DFT results

r2SCAN meta-GGA gives In$_{2}$LaBa (P4/mmm, #123) a nearest-neighbour bond length d(La–In) of 3.41 Å and a nearest-neighbour bond length d(Ba–In) of 3.73 Å.